With r2SCAN, we obtain for Ti3MoNi (Cmcm) (remark: metallic, and in good metals electrons carry most of the heat) a K/G of 2.21, a P-wave velocity V_P of 6.18 km/s, a transverse speed of sound of 3.28 km/s, a Debye-averaged speed of sound of 3.67 km/s, a Debye temperature T_D of 444 K and a minimal lattice thermal conductivity (k_min) of 1.2 W/m-K. With r2SCAN, we obtain for Tm3Pt2Ga9 (Immm) a Fermi-level density of states g(E_F) in the presence of SOC of 0.27 per eV per atom. Calculations on Ga2V4O9 (P-3c1) with HSE06 yield a ΔE_f of -2.47 eV per atom. Calculations on a silicon vacancy (V_{Si}) in BaHfSi3O9 (P-6c2) with r2SCAN with HSE06 band edges yield a (-/2-) double acceptor level above the valence band of 3.00 eV, a (-/2-) double acceptor level below the conduction band of 3.48 eV, a (3-/4-) transition level above the valence band of 4.23 eV and a (3-/4-) transition level below the conduction band of 2.25 eV.